Simulation summary

Crystal; Symmetry; System; Method; Remark; Result; measured
IrMgNa2O4; P2/m; -; r2SCAN; -; site moments (Ir) 0.47 μB; -
NbCu3; P63/mmc; -; HSE06; -; calculated band gap 0.00 eV; -
F6Li2V; P42/mnm; -; r2SCAN; -; energy of formation -3.21 eV/atom; -
CdSn3Se4; P4/mmm; -; BLYP; doubtful: it includes the strain energy of another functional's geometry; energy of formation -0.42 eV/atom; -
delta-strontium metasilicate; -; interstitial oxygen (O_i); r²SCAN with HSE06 band edges; -; emission width at 300 K (hole capture at charge -2) 0.66 eV; -
CdK2Sb2Sr; Pmc21; -; r²SCAN and r²SCAN+rVV10; -; "electronic permittivity 8.62; ionic permittivity 5.86; refractive index 2.94; birefringence 0.364; reflectance below the gap 0.242; electronic polarisability 34.0 Å³ per formula unit"; -
vysotskite (palladium sulfide); P42/m; -; r²SCANh; -; calculated band gap 0.73 eV; band gap 1.6 eV
InMgPt; P-62m; -; r2SCAN; metallic, and in good metals electrons carry most of the heat; "bulk over shear modulus 3.48; longitudinal sound speed 3.58 km/s; transverse sound speed 1.63 km/s; mean sound speed 1.84 km/s; Debye temperature 205 K; minimum lattice thermal conductivity 0.53 W/(m K)"; -
Be3S4Te2Zn3; P3m1; -; PBEsol+D3; -; mean electron mass 0.21 m_e; -
TiPtHg; P4/nmm; +3.6% shear strain between [100] and [001]; r2SCAN; without LO-TO splitting; top optical phonon 259 cm-1; -
AgCu2O10S2 (001); C2/m; half a plane of AgO2 termination above S; r2SCAN; -; outer atoms move out from slab middle (Ag) -0.30 Å; -
Sr7GeN6; Pbcn; Al on Ge's site, in equilibrium with the phases into which the crystal would decompose; r²SCAN with HSE06 band edges; -; formation energy with Fermi level in mid gap 0.93 eV; -